LaMnPoO6 (C2/c) by r²SCAN+U => separation of the two highest valence bands in the VBM spin channel 0.05 eV
Ta₂VO₆ (C2/m, No. 12) by r²SCAN+U => separation of the two highest valence bands in the VBM spin channel 0.00 eV
AgPdInF₆ (P4₂nm, No. 102) by r²SCAN => separation of the two highest valence bands in the VBM spin channel 0.00 eV
Rb₃Pb₂PuS₆ (C2/m, No. 12) by r²SCAN+rVV10 => separation of the two highest valence bands in the VBM spin channel 0.29 eV
SrRu₂O₆ (P6₃/mcm, No. 193) by r²SCAN => separation of the two highest valence bands in the VBM spin channel 0.00 eV
Rb₂WF₇ (C2/c, No. 15) by r²SCAN+U => separation of the two highest valence bands in the VBM spin channel 0.00 eV, depth of the opposite-spin valence-band top below the VBM 2.48 eV
Ba2FeO3Br (P4/nmm) by r²SCAN+U+rVV10 => separation of the two highest valence bands in the VBM spin channel 0.00 eV
K₂Co₂F₇ (Ama2, No. 40) by r²SCAN+U => separation of the two highest valence bands in the VBM spin channel 0.00 eV